First-principles data

Task: estimate the MACE-MPA-0 (machine-learned potential) result for cubic LiBa2RuO6 (space group Fm-3m).
Answer: volume of the unit cell (Z = 4) 549.2 Å³

Task: estimate the r2SCAN-L result for rhombohedral LiMgSeI (space group R3m).
Answer: volume of the conventional unit cell (hexagonal axes, Z = 3) 340.6 Å³